DFT results

| formula | symmetry | method | birefringence | refractive index | lab value |
|---|---|---|---|---|---|
| antifluorite dimagnesium germanide | Fm-3m, cubic | r²SCAN, of the electrons alone, at long wavelengths | 0.000 | 3.598 | refractive index 3.9 (at 550 nm, approximate value) |
| Mn2BaO4 | P21/m, monoclinic | HSE06, on the structure from r²SCAN+U, of the electrons alone, at long wavelengths | 0.290 | 2.045 | - |
| BaSiO2(CN2) | Cm | PBE0, of the electrons alone, at long wavelengths | 0.249 | 1.602 | - |
| K3GaS3 | P21/c | r²SCAN, of the electrons alone, at long wavelengths | 0.039 | 1.814 | - |